Crystal; Symmetry; Functional; Remark; Result; lab value
Zr6RuIr5; P2/m; r²SCAN; -; "hull distance 79 meV per atom; E_coh 7.19 eV/atom; D(EF) 0.63 per eV per atom; band value of the electronic specific heat coefficient 17.9 mJ/(mol K²); density 12.57 g/cm3; ΔEf with SOC -0.843 eV/atom"; -
Nb2PdSe6; C2/m; r²SCAN+rVV10; -; "hull distance 0.0 meV per atom; E_coh 4.61 eV/atom; D(EF) 0.17 per eV per atom; band value of the electronic specific heat coefficient 3.51 mJ/(mol K²); density 6.36 g/cm3"; -
YNi3Ga2; P6/mmm; r²SCAN; -; "hull distance 9 meV per atom; E_coh 4.52 eV/atom; D(EF) 0.50 per eV per atom; band value of the electronic specific heat coefficient 7.02 mJ/(mol K²); density 7.65 g/cm3"; -
Zr3Pd2Ga4; C2/m; r²SCAN; -; "hull distance 50 meV per atom; E_coh 4.78 eV/atom; D(EF) 0.60 per eV per atom; band value of the electronic specific heat coefficient 12.69 mJ/(mol K²); density 8.13 g/cm3"; -
TiFe4Sn; F-43m; r²SCAN; -; "hull distance 6 meV per atom; E_coh 4.55 eV/atom; D(EF) 0.36 per eV per atom; band value of the electronic specific heat coefficient 5.04 mJ/(mol K²); density 7.81 g/cm3; ΔEf with SOC -0.116 eV/atom"; -
Sc5TaRu6; Cmmm; r²SCAN; -; "hull distance 0.0 meV per atom; E_coh 6.12 eV/atom; D(EF) 0.57 per eV per atom; band value of the electronic specific heat coefficient 16.2 mJ/(mol K²); density 8.68 g/cm3; ΔEf with SOC -0.630 eV/atom"; -
Hf4Mn3Ni; P2/m; r²SCAN; -; "hull distance 138 meV per atom; E_coh 5.07 eV/atom; D(EF) 0.79 per eV per atom; band value of the electronic specific heat coefficient 14.96 mJ/(mol K²); density 11.23 g/cm3; ΔEf with SOC -0.102 eV/atom"; -
CuAgIn4; I4/mcm; r²SCAN; -; "hull distance 40 meV per atom; E_coh 2.76 eV/atom; D(EF) 0.33 per eV per atom; band value of the electronic specific heat coefficient 4.68 mJ/(mol K²); density 8.24 g/cm3"; -
Y2ScCu6; P6/mmm; r²SCAN; -; "hull distance 46 meV per atom; E_coh 4.16 eV/atom; D(EF) 0.61 per eV per atom; band value of the electronic specific heat coefficient 12.87 mJ/(mol K²); density 6.44 g/cm3"; -
SrPt3P; Cmcm; r²SCAN; -; "hull distance 33 meV per atom; E_coh 5.35 eV/atom; D(EF) 0.45 per eV per atom; band value of the electronic specific heat coefficient 5.35 mJ/(mol K²); density 12.7 g/cm3; ΔEf with SOC -0.864 eV/atom"; SrPt3P (P4/nmm): Sommerfeld coefficient 12.7 mJ/(mol K²) (polycrystal, specific heat)
TiV3Ga2C2; P3m1; r²SCAN; -; "hull distance 2 meV per atom; E_coh 5.60 eV/atom; D(EF) 0.44 per eV per atom; band value of the electronic specific heat coefficient 8.24 mJ/(mol K²); density 6.21 g/cm3"; -
Tm2Ni2Sn; P4/mbm; r²SCAN; 4f levels left out; "hull distance 18 meV per atom; D(EF) 0.54 per eV per atom; band value of the electronic specific heat coefficient 6.35 mJ/(mol K²); density 10.16 g/cm3; ΔEf with SOC -0.629 eV/atom"; -
Sc4Au3Al; R-3m; r²SCAN; -; "hull distance 25 meV per atom; E_coh 4.51 eV/atom; D(EF) 0.56 per eV per atom; band value of the electronic specific heat coefficient 10.56 mJ/(mol K²); density 8.51 g/cm3; ΔEf with SOC -0.795 eV/atom"; -
Zr4TiAl3; Pmma; r²SCAN; -; "hull distance 95 meV per atom; E_coh 5.13 eV/atom; D(EF) 0.55 per eV per atom; band value of the electronic specific heat coefficient 10.32 mJ/(mol K²); density 5.21 g/cm3"; -
ordered MgIn0.8Ga0.2; P4/mmm; r²SCAN; -; "hull distance 10 meV per atom; E_coh 2.23 eV/atom; D(EF) 0.36 per eV per atom; band value of the electronic specific heat coefficient 1.70 mJ/(mol K²); density 4.94 g/cm3"; -
La8PtSn2; C2/m; r²SCAN; -; "hull distance 54 meV per atom; E_coh 4.58 eV/atom; D(EF) 0.92 per eV per atom; band value of the electronic specific heat coefficient 23.9 mJ/(mol K²); density 7.12 g/cm3; ΔEf with SOC -0.606 eV/atom"; -
U2O2Cl5; Cmmm; r²SCAN; -; "hull distance 11 meV per atom; E_coh 5.15 eV/atom; D(EF) 0.41 per eV per atom; band value of the electronic specific heat coefficient 8.73 mJ/(mol K²); density 4.68 g/cm3; ΔEf with SOC -2.606 eV/atom"; U2O2Cl5 (phase not stated): formation enthalpy -2197.4 kJ/mol, or -2.5305 eV/atom (single crystal, 298 K)
Ca2Mn2O5; Cm; r²SCAN+U; -; "hull distance 70 meV per atom; D(EF) 0.06 per eV per atom; band value of the electronic specific heat coefficient 1.35 mJ/(mol K²); density 4.05 g/cm3"; -
CsTl2NpI8; P-1; r²SCAN+U; -; "hull distance 28 meV per atom; D(EF) 0.05 per eV per atom; band value of the electronic specific heat coefficient 1.4 mJ/(mol K²); density 5.53 g/cm3; electronic density of states N(EF) with SO coupling 0.06 per eV per atom"; -
Y5AgZn2; I4/mcm; r²SCAN; -; "hull distance 43 meV per atom; E_coh 3.54 eV/atom; D(EF) 0.95 per eV per atom; band value of the electronic specific heat coefficient 17.92 mJ/(mol K²); density 5.45 g/cm3"; -
MgZrZn10; Pmmm; r²SCAN; -; "hull distance 55 meV per atom; E_coh 1.98 eV/atom; D(EF) 0.26 per eV per atom; band value of the electronic specific heat coefficient 7.2 mJ/(mol K²); density 6.82 g/cm3"; -
Ni2Cu8Au; C2/m; r²SCAN; -; "hull distance 32 meV per atom; E_coh 3.97 eV/atom; D(EF) 0.42 per eV per atom; band value of the electronic specific heat coefficient 11.0 mJ/(mol K²); density 10.51 g/cm3; ΔEf with SOC 0.013 eV/atom"; -
Cu2GeS3; P31m; r²SCAN; -; "hull distance 114 meV per atom; E_coh 3.73 eV/atom; D(EF) 0.31 per eV per atom; band value of the electronic specific heat coefficient 4.38 mJ/(mol K²); density 4.43 g/cm3"; Cu2GeS3 (tetragonal): density 4.45 g/cm³
ordered Ba2SeI0.5Br0.5; P2/m; r²SCAN+rVV10; -; "hull distance 15 meV per atom; E_coh 4.24 eV/atom; D(EF) 0.46 per eV per atom; band value of the electronic specific heat coefficient 4.36 mJ/(mol K²); density 5.11 g/cm3; ΔEf with SOC -2.078 eV/atom"; -